Simulation summary

antifluorite disodium selenide (Fm3̄m, No. 225) (at 1 GPa) was studied in PBE, where its directionally averaged hole effective mass (harmonic mean) equals 0.764 m_0.